First-principles data

Task: estimate the r²SCAN+rVV10 result for monoclinic LiOH·H<sub>2</sub>O (C2/m).
Answer: C<sub>V</sub> at 50 K 8.4 J/(mol K), C<sub>V</sub> at 100 K 25.8 J/(mol K), C<sub>V</sub> at 200 K 54.0 J/(mol K), C<sub>V</sub> at 298 K 73.2 J/(mol K), C<sub>V</sub> at 600 K 103.2 J/(mol K) and C<sub>V</sub> at 1000 K 120.6 J/(mol K)
As measured, it has a heat capacity of 79.5 J/(mol K) for LiOH(H2O) (298 K).